r²SCAN gives Na3Tl3FeO8 [C2/m] a mean Na Bader volume of 8.3 Å3, a mean Tl Bader volume of 16.5 Å3, a mean Fe Bader volume of 7.3 Å3 and a mean O Bader volume of 15.1 Å3.
OFR2 predicts that CuS [P6₃mc] has a DOS near E_F (about ±0.4 eV) of 0.798 states/eV per atom.
r²SCAN predicts that PuY₃Li₄Se₈ [R-3m] has an E(VB) − E(VB−1) in the spin channel of the valence-band maximum of 0.00 eV.
r²SCAN gives MgSi23 [Pm-3n] (at 300 K) a third- to second-order force ratio F_3/F_2 in percent at classical thermal displacements of 17, a 4ph percentage of the scattering rate of heat-carrying modes of 17 and a tunnelling contribution as a percentage of thermal conductivity of 6.
r²SCAN+rVV10 predicts that Hg₃TeS₂F₆ [P-3m1] has a conduction-band density-of-states effective mass of 4.0 mₑ, an effective density of states in the conduction band at 300 K of 2e+20 cm⁻³, an energy distance from the lowest conduction band to the next of 1.47 eV, a hole mass of 1.7 mₑ, an effective hole mass for density of states calculations of 2.6 mₑ and a N_v at 300 K of 1.1e+20 cm⁻³.
r²SCAN predicts that Zn₂Au₂Mg₂La [R-3m] has a Fermi-level DOS including spin-orbit effects of 0.65 per eV per atom.
Boltzmann equation in r²SCAN+rVV10 gives BeMgTe₂ [I-42d] (temperature: 300) an average lattice thermal conductivity at 300 K from the Boltzmann transport equation with r2SCAN of 15.39 W/(m·K), a lattice thermal conductivity along the least conductive direction at 300 K (dispersion-corrected r2SCAN) of 14.2 W/(m·K), a lattice thermal conductivity anisotropy ratio κ_max/κ_min at 300 K (BTE, r2SCAN) of 1.13, a r2SCAN BTE mode-averaged phonon linewidth normalized by frequency at 300 K of 0.49 % and a fraction of the phonon thermal conductivity carried by interband tunneling at 300 K (r2SCAN BTE) of 0.74 %.
r²SCAN predicts that a (001) slab of ordered In₀.₇₅Ga₀.₂₅N [Cm] (terminated by a half-occupied layer of In over In and N and, on the other side, terminated by a half-occupied layer of In over N) has an averaged surface energy E_surf of 2.18 J/m² and a mean tensile surface stress τ (in-plane average) of 0.0 N/m.
r²SCAN+rVV10 predicts that melt-quenched amorphous (Bi₂O₃)₀.₂₉₉(WO₃)₀.₅₁₉(TeO₂)₀.₁₈₂ (remark: a learned potential made the glass) has an average BEC of Bi of 4.51 e, an average BEC of O of -2.14 e, an average BEC of Te of 3.82 e and an average BEC of W of 5.15 e.
r²SCAN predicts that Y3ScC2Se2 [P3m1] has an occupation n_4d per Y atom of 1.9, an occupation n_3d per Sc atom of 1.6, a normalized first moment of the occupied Sc 3d projected density of states about the VBM of -2.28 eV, an occupation n_2p per C atom of 3.5, a normalized first moment of the occupied C 2p projected density of states about the VBM of -1.33 eV and an occupation n_4p per Se atom of 4.7.
r²SCAN+rVV10 predicts that Y6SnBi2Te3 [C2/m] has an Y-4d N(E_F) per eV per Y atom of 0.50, a Sn-5s N(E_F) per eV per Sn atom of 0.003, a Sn-5p N(E_F) per eV per Sn atom of 0.096, a Bi-6s N(E_F) per eV per Bi atom of 0.003, a Bi-6p N(E_F) per eV per Bi atom of 0.084 and a Te-5s N(E_F) per eV per Te atom of 0.004.
r²SCAN+rVV10 gives KCuCdS2 [P2/c] an energy above the ground-state hull of 16 meV atom⁻¹, an atomization energy per atom of 3.35 eV per atom and a volumetric mass density of 3.84 g/cm^3.
r²SCAN gives YIrCuGe2 [I-4m2] a theoretical E_gap with SO coupling of 0.00 eV.
r²SCAN+rVV10 predicts that AgSbSCl2 [Cmcm] has a mean Ag Bader volume of 20.3 Å3, a mean Sb Bader volume of 20.7 Å3, a mean S Bader volume of 24.2 Å3 and a mean Cl Bader volume of 25.9 Å3.
r²SCAN predicts that Ga₄Ir₃Ru [I4/mmm] has an occupation n_4p per Ga atom of 2.1 and an occupied Ga 4p band center relative to the Fermi level of -5.10 eV.
HSE gives O vacancy in alpha-quartz GeO2 [P3121] (remark: at or just beyond a band edge in HSE06) a trap level E_t − E_v (0/-1) of 5.76 eV and a trap depth E_c − E_t (0/-1) of -0.29 eV.